Calculated properties

According to r²SCAN with HSE06's shift, amorphous Si<sub>46</sub>C<sub>44</sub>H<sub>10</sub> (at.%, density 2.535 g/cm³) (remark: a learned potential made the glass; this method failed a lab check: refractive index) has a refractive index at 633 nm of 2.668.